DFT results

[r2SCAN meta-GGA] ZnIr2Mg3Y3 (No. 189): density of states at the Fermi level with spin-orbit coupling = 0.55 per eV per atom, cohesive energy with SOC = 4.06 eV per atom
[r2SCAN meta-GGA] Cu5Pd (No. 12): computed band gap = 0.00 eV
[r²SCAN+D3(BJ)] ordered HfS1.75Te0.25 (No. 6), point defect Sb_Te, 1 of 4 replaced: unit-cell parameter a = 6.363 Å, b-axis length = 3.631 Å, c lattice constant = 12.26 Å, average distance from the dopant site to its 3 nearest neighbors = 2.928 Å, volumetric strain based on volume per atom = -0.152 %
[r²SCAN+rVV10] Bi2SrBa3S (No. 71): Bi quadrupolar coupling constant CQ (absolute value) = 270 MHz, highest nuclear quadrupole resonance frequency of bismuth = 42.7 MHz, Vzz(S) = 4.11 ×10²¹ V/m², electric field gradient asymmetry η at the sulfur nucleus = 0.84, S quadrupolar coupling constant CQ (absolute value) = 6.90 MHz, highest nuclear quadrupole resonance frequency of sulfur = 3.83 MHz
[DD-RSH-CAM] ordered In0.5Ga0.25Al0.25As0.5P0.5 (No. 8): computed band gap = 1.59 eV
[r2SCAN meta-GGA] Ga2CaSe2S2 (No. 66): computed band gap = 2.51 eV
[r²SCAN with HSE06 band edges] In6TeO12 (No. 148), point defect Sb_Te: (0/-1) acceptor level above the valence band = 0.90 eV, (0/-1) acceptor level below the conduction band = 1.97 eV
[r²SCAN+U] YFe3B4O12 (No. 152): splitting between the top valence band and the next same-spin band = 0.00 eV
[r²SCAN+rVV10] AuFrBr3 (No. 139): conduction-band effective mass = 0.20 m₀
[PBEsol+SOC] SnPtSi (No. 166): resistivity ρ at 300 K = 19.0 uOhm cm
[r2SCAN meta-GGA] Sc4TaRu5 (P4/mmm): E_f = -0.62 eV per atom
[r²SCAN+rVV10] Cr2InTe4 (No. 227) (remark: metallic, and in good metals electrons carry most of the heat): Pugh's ductility index (B/G) = 3.18, longitudinal elastic wave velocity (vl) = 3.54 km/s, vt = 1.67 km/s, mean sound velocity vm = 1.87 km/s, Debye characteristic temperature = 182 K, glass limit of κ_lat = 0.41 W/(m·K)
[r²SCAN+rVV10] In5Te6 (No. 12): In 5s contribution to N(EF) in states per eV per In atom = 0.19, In 5p contribution to N(EF) in states per eV per In atom = 0.11, Te 5s contribution to N(EF) in states per eV per Te atom = 0.013, Te 5p contribution to N(EF) in states per eV per Te atom = 0.18
[r2SCAN meta-GGA] NaAgS2O3·H2O (No. 7): bulk modulus B0 = 34 GPa
[r²SCAN shifted to the HSE06 gap] Cs2Tl3AgF12 (R-3m): n∞ = 1.56, electronic dielectric constant = 2.44, n(589 nm) = 1.59, birefringence in the long-wavelength limit = 0.052, double refraction for 589 nm light = 0.056, direct-transition absorption onset at α = 1 × 10⁴ cm⁻¹ = 2.97 eV
[r2SCAN meta-GGA] Fe6DyGe6 (No. 63): total mag. moment w/o 4f contribution = 0.00 μB per formula unit